1. Cs2LiIn3F12 (space group R-3m, no. 166): r2SCAN energy offset between the first and second valence bands 0.00 eV
2. Ba2CdSbP (space group P21/m): r2SCAN+rVV10 energy offset between the first and second valence bands 0.48 eV
3. C11H8BrN3O3 (space group P2_1, no. 4): r2SCAN+rVV10 energy offset between the first and second valence bands 0.00 eV
4. K2MgHfSe4 (space group P2/m, no. 10): r2SCAN+rVV10 energy offset between the first and second valence bands 0.01 eV
5. K4SrCl6 (space group R-3c, no. 167): r2SCAN+rVV10 energy offset between the first and second valence bands 0.00 eV
6. NaCoZnH6 (space group P312, no. 149): r2SCAN energy offset between the first and second valence bands 0.00 eV
7. Cs3La2YSe6 (space group C2/m): r2SCAN+rVV10 energy offset between the first and second valence bands 0.00 eV
8. rhombohedral NdOF (space group R-3m, no. 166): r2SCAN energy offset between the first and second valence bands 0.49 eV
9. Ca2ScPaN4 (space group P2/m, no. 10): r2SCAN energy offset between the first and second valence bands 0.42 eV
10. MgHgSe2 (space group C2/m): r2SCAN+rVV10 energy offset between the first and second valence bands 0.15 eV
11. Li2VPN4 (space group I-4, no. 82): r2SCAN energy offset between the first and second valence bands 0.49 eV
12. NaSr2Cd2Sb3 (space group Pnma, no. 62): r2SCAN+rVV10 energy offset between the first and second valence bands 0.00 eV
13. Sr2Bi4Ti5O18 (space group P1, no. 1): r2SCAN energy offset between the first and second valence bands 0.02 eV
14. Sr3MgTa2O9 (space group P-3m1): r2SCAN energy offset between the first and second valence bands 0.00 eV
15. CaPrO(BO3) (space group Pnma, no. 62): r2SCAN energy offset between the first and second valence bands 0.15 eV
16. Tl2PbMo2O8 (space group R-3m, no. 166): r2SCAN energy offset between the first and second valence bands 0.16 eV
17. C6H5BrN2O (space group P2_1/c, no. 14): r2SCAN+rVV10 energy offset between the first and second valence bands 0.04 eV
18. C21H14O2Se (space group P1, no. 1): r2SCAN+rVV10 energy offset between the first and second valence bands 0.45 eV
19. Cu2HgSiTe2Se2 (space group C2): r2SCAN+rVV10 energy offset between the first and second valence bands 0.06 eV
20. TlCrO4F (space group C2/m, no. 12): r2SCAN energy offset between the first and second valence bands 0.04 eV
21. MgGa2Cl8 (space group C2/c, no. 15): r2SCAN+rVV10 energy offset between the first and second valence bands 0.00 eV
22. La(SeO3)F (space group P21/c): r2SCAN energy offset between the first and second valence bands 0.00 eV
23. Ba5SnTe6 (space group C2/m, no. 12): r2SCAN+rVV10 energy offset between the first and second valence bands 0.05 eV
24. Ba8Ga10O5(BO3)12 (space group P-1, no. 2): r2SCAN energy offset between the first and second valence bands 0.00 eV